Simulation summary

formula; symmetry; system; theory; displacement of surface zinc atoms away from the middle of the slab [angstrom]
Sc4Ir3Zn; R-3m; (10-11) surface, ending in half a plane of Zn over Sc; r2SCAN meta-GGA; 0.02